Compound & Space group & System & Theory & Remark & Result \\
\hline
orthorhombic As2Mg & Pna21, #33 & - & DFT-PBEsol & - & highest phonon frequency at q = 0 for the cell used in the calculation 307.8 cm^-1 \\
tetragonal beryllium dicarbide & P42/mnm, #136 & - & rVV10 & - & highest phonon frequency at q = 0 for the cell used in the calculation 1945 cm^-1 \\
monoclinic Ga4In2P5Sb & Cm, #8 & - & DFT-PBEsol & - & highest phonon frequency at q = 0 for the cell used in the calculation 369.1 cm^-1; mixing energy relative to InGa2P3 and InGa2Sb3 in the Cmc21 structure 41.47 meV atom⁻¹ \\
monoclinic Ge2S5SbSc & Cm, #8 & - & DFT-PBEsol & - & highest phonon frequency at q = 0 for the cell used in the calculation 288.5 cm^-1 \\
monoclinic Ag3Ga2InO6 & C2/m, #12 & - & r²SCAN+D4 & - & highest phonon frequency at q = 0 for the cell used in the calculation 660.7 cm^-1; mixing energy relative to AgInO2 and AgGaO2 in the R-3m structure 15.14 meV atom⁻¹ \\
tetragonal Ca2InNi & P4/mmm, #123 & - & PET-OMat-S (machine-learned potential) & - & highest phonon frequency at q = 0 for the cell used in the calculation 196.4 cm^-1 \\
triclinic AlCu2GaSSe3 & P1, #1 & - & DFT-HSE06 & - & highest phonon frequency at q = 0 for the cell used in the calculation 412.7 cm^-1; mixing energy relative to Cu2GaAlSe4 and Cu2GaAlS4 in the I-4 structure 4.531 meV atom⁻¹ \\
tetragonal BrClCs2I4Pb & I4mm, #107 & - & PET-OMat-S (machine-learned potential) & doubtful: it relaxed to a cell whose proportions differ from the given one's by over 8% & highest phonon frequency at q = 0 for the cell used in the calculation 189.9 cm^-1; mixing energy relative to Cs2PbClBr5 and Cs2PbClI5 in the I4mm structure 0.508 meV atom⁻¹ \\
triclinic AlBr3Cl3Rb & P1, #1 & - & DFT-r2SCAN & - & highest phonon frequency at q = 0 for the cell used in the calculation 488.3 cm^-1; mixing energy relative to RbAlBr6 and RbAlCl6 in the P1 structure 4.850 meV atom⁻¹ \\
RbKPo & I-4m2 & - & DFT-r2SCAN & - & highest phonon frequency at q = 0 for the cell used in the calculation 109.3 cm^-1; mixing energy relative to K2Po and Rb2Po in the Fm-3m structure 7.256 meV atom⁻¹ \\
CdTe & Cm & - & DFT-HSE06 & - & highest phonon frequency at q = 0 for the cell used in the calculation 150.0 cm^-1 \\
rhombohedral manganic fluoride & R-3c, #167 & cell parameters taken from CoF3 & MACE-MPA-0 (machine-learned potential) & - & highest phonon frequency at q = 0 for the cell used in the calculation 379.6 cm^-1 \\